Calculated properties

delafossite KCeS2 was studied in r2SCAN+rVV10, where its second-order elastic constant C11 equals 88.9 GPa, its second-order elastic constant C12 equals 25.1 GPa, its second-order elastic constant C13 equals 25.4 GPa, its second-order elastic constant C33 equals 61.9 GPa, its second-order elastic constant C44 equals 26.6 GPa and its second-order elastic constant C14 equals 9.0 GPa.
Within SevenNet-l3i5 (machine-learned potential), L12 CrCo3 is found to have a min. optical phonon freq. at Γ (imag. as negative) of 177.8 cm⁻¹.